[r2SCAN] magnesium indium telluride MgIn2Te4 (space group I-4), temperature: 500, grain: 20: max. principal κ_L (500 K, BTE, r2SCAN) = 2.05 W/m-K, isotope-pure κ_ph at T = 500 K, averaged over directions (BTE, r2SCAN) = 1.75 W/m-K, four-phonon scattering fraction for heat-carrying modes at 500 K from the Boltzmann transport equation with r2SCAN = 16.5 %, mean free path above which phonons carry half of the heat at 500 K (Boltzmann transport, r²SCAN) = 43.3 nm, lattice thermal conductivity κ_a at 500 K from r2SCAN BTE calculations = 1.58 W/m-K, phonon thermal conductivity along b at 500 K from r²SCAN Boltzmann transport calculations = 1.58 W/m-K